According to r2SCAN+rVV10, P63/mmc Ti(10-11) on Cm AlGa3N4(010) [wurtzite (11-20)] (remark: this method failed a lab check: work of separation) has a work per unit area to separate the interface into two free surfaces of 3.40 J m⁻². According to r2SCAN+rVV10, Co2MnAl(100) [Fm-3m] grown on NbPd3(001) [I4/mmm] has a work per unit area to separate the interface into two free surfaces of 5.89 J m⁻², a shortest interatomic distance across the interface of 2.56 angstrom and a ΔΦ (Co2MnAl relative to NbPd3) of -0.447 eV. At the r2SCAN+rVV10 level, Fm-3m Ag(110) on F-43m BeTe(110) (remark: this method failed a lab check: work of separation) shows a work per unit area to separate the interface into two free surfaces of 0.77 J m⁻². At the r2SCAN+rVV10 level, VN(100) [Fm-3m] grown on Sb(0001) [R-3m] shows a work per unit area to separate the interface into two free surfaces of 0.579 J m⁻², a shortest interatomic distance across the interface of 2.88 angstrom and a ΔΦ (VN relative to Sb) of -0.637 eV. According to r2SCAN+rVV10, HfN(100) [Fm-3m] grown on NbIr3(100) [Pm-3m] has a work per unit area to separate the interface into two free surfaces of 4.64 J m⁻², a shortest interatomic distance across the interface of 2.57 angstrom and a ΔΦ (HfN relative to NbIr3) of -2.42 eV. According to r2SCAN+rVV10, Co(100) [Fm-3m] grown on HfN(100) [Fm-3m] has a work per unit area to separate the interface into two free surfaces of 3.01 J m⁻², a shortest interatomic distance across the interface of 2.13 angstrom and a ΔΦ (Co relative to HfN) of 2.18 eV. At the r2SCAN+rVV10 level, Nb3Si2(100) [P4/mbm] grown on ThIr5(10-10) [P6/mmm] shows a work per unit area to separate the interface into two free surfaces of 4.92 J m⁻², a shortest interatomic distance across the interface of 2.26 angstrom and a ΔΦ (Nb3Si2 relative to ThIr5) of -2.19 eV. According to r2SCAN+rVV10, Al(111) [Fm-3m] grown on SrSn(001) [Cmcm], lattice match 4 has a work per unit area to separate the interface into two free surfaces of 1.15 J m⁻², a shortest interatomic distance across the interface of 2.78 angstrom and a ΔΦ (Al relative to SrSn) of 0.620 eV. According to r2SCAN+rVV10, Ag(001) on Ti-ended PbTiO3(100) (tetragonal perovskite structure) (remark: this method failed a lab check: a work of adhesion's change between two substrates) has a reversible work per unit area to separate the interface into two free surfaces of 0.860 J m⁻², a work of adhesion (lesser of the work of separation and twice the metal surface energy) of 0.860 J m⁻² and a θc of 110 deg. According to r2SCAN+rVV10, ThNi2(0001) [P6/mmm] grown on Ti2Se(100) [Pnnm] has a work per unit area to separate the interface into two free surfaces of 3.93 J m⁻², a shortest interatomic distance across the interface of 2.29 angstrom and a ΔΦ (ThNi2 relative to Ti2Se) of 0.93 eV. According to r2SCAN+rVV10, Rb2O(111) [Fm-3m] grown on MgPSe3(0001) [R-3] has a work per unit area to separate the interface into two free surfaces of 0.330 J m⁻², a shortest interatomic distance across the interface of 3.30 angstrom and a dipole potential step across the interface of -3.07 eV. According to r2SCAN+rVV10, Na(110) on TaN-terminated Ta2N(10−11) has a reversible work per unit area to separate the interface into two free surfaces of 1.16 J m⁻², a work of adhesion (lesser of the work of separation and twice the metal surface energy) of 0.53 J m⁻², a θc of 0 deg and an equilibrium interfacial distance d0 of 2.12 angstrom. According to r2SCAN+rVV10, Ag(100) [Fm-3m] grown on CrO2(100) [P42/mnm] has a work per unit area to separate the interface into two free surfaces of 1.52 J m⁻², a shortest interatomic distance across the interface of 2.13 angstrom and a ΔΦ (Ag relative to CrO2) of -2.20 eV. At the r2SCAN+rVV10 level, CaWO4(101) [I41/a] grown on BaCO3(001) [Pnma], lattice match 2 shows a work per unit area to separate the interface into two free surfaces of 0.945 J m⁻², a shortest interatomic distance across the interface of 2.34 angstrom and a dipole potential step across the interface of 1.50 eV. At the r2SCAN+rVV10 level, AlP(110) [F-43m] grown on Y6WO12(10-11) [R-3], lattice match 3 shows a work per unit area to separate the interface into two free surfaces of 1.47 J m⁻², a shortest interatomic distance across the interface of 1.74 angstrom and a dipole potential step across the interface of 1.58 eV. At the r2SCAN+rVV10 level, NdSb(100) [Fm-3m] grown on Ba3P14(010) [P21/c] (remark: this method failed a lab check: work of separation) shows a work per unit area to separate the interface into two free surfaces of 0.48 J m⁻².